At the band alignment (HSE06, as a correction to r2SCAN) level, the (100) Ca3 Mo2 O7 surface (Cmc2$_1$, orthorhombic) shows a barrier for electrons from InP by HSE06 of 2.92 eV, a barrier for holes from InP by HSE06 of -2.73 eV and a limiting barrier from InP by HSE06 at the most stable face of -2.73 eV.